DFT results

[DFT-r2SCAN] SrAg3Al3 (P21/m): hyperbolic bandwidth = 0.00 eV, absorptive part ε2 of the interband dielectric function averaged from 800 to 2500 nm = 54
[r2SCAN+U] Cs3Na2NpCl9 (P-3m1): magnetic moment = 0.20 Bohr magnetons per atom